r²SCAN gives NbC8 (space group P6/mmm) a unit cell volume (Z = 1) of 84.42 Å³.